DFT results

TiVRuSi2 (Pmc21) by PET-OMat-S (machine-learned potential) => unit cell volume (Z = 2) 141.5 Å³